[HSE] Zr4O5N2 (P1): calculated band gap = 3.76 eV
[r²SCAN] tetragonal Cd2InNaO4 (I-42m): ΔEf = -1.43 eV/atom
[r²SCAN] tetragonal NbNiPt2 (I4/mmm): Debye temperature derived from elastic moduli = 370.3 K
[r²SCAN+D3(BJ)] TaW3Se8 (Pmm2), -0.8% biaxial strain in the (010) plane: a-axis length = 3.313 Å, unit-cell edge length b = 13.00 Å, unit-cell parameter c = 5.740 Å, density ρ = 9.165 g cm⁻³, nearest-neighbor distance averaged over all atoms = 2.534 Å, shortest center-to-vertex distance in the W coordination polyhedron = 2.526 Å
[N12] rhombohedral CdGa4Sb4Se (R3m): ΔEf = -0.22 eV/atom
[GGA-PBEsol] InAl3As4 (Amm2): softest optical mode frequency at q = 0 (negative if unstable) = 47.72 cm-1, average lattice thermal conductivity at room temperature = 22.72 W/(m K), directionally averaged lattice thermal conductivity at room temperature without isotope scattering = 22.74 W/(m K)
[r²SCAN] hexagonal Ca2Ge3Pt (P6/mmm): Ca RMS displacement per axis at 298 K = 0.102 Å, Pt RMS displacement per axis at 298 K = 0.086 Å, Ge RMS displacement per axis at 298 K = 0.095 Å
[r²SCAN+rVV10] monoclinic AgInTe3Zn (Cm), at 300 kelvin: κ_lat (a axis) = 2.2 W/(m K), lattice thermal conductivity along the b axis = 2.6 W/(m K), κ_lat (c axis) = 2.1 W/(m K)
[r²SCAN] hexagonal GeHfPd (P-62m): imaginary part of the interband dielectric function at 3 eV = 17, imaginary part of the interband dielectric function at 5 eV = 11
[DD-RSH-CAM] beta-N4Si3 (P63/m), Ta at an interstitial site: transition level ε(+/0) measured from the VBM = 4.53 eV, transition level ε(+/0) measured down from the CBM = 2.39 eV, transition level ε(0/-) measured from the VBM = 6.07 eV, transition level ε(0/-) measured down from the CBM = 0.84 eV
[r²SCAN+rVV10] Sr3SeS2 (P-3m1): Sr RMS displacement per axis at 298 K = 0.092 Å, Se RMS displacement per axis at 298 K = 0.092 Å, S RMS displacement per axis at 298 K = 0.094 Å
[r²SCAN] orthorhombic BiNbO5Sr (Pca21): atomic volume = 14.5 A^3/atom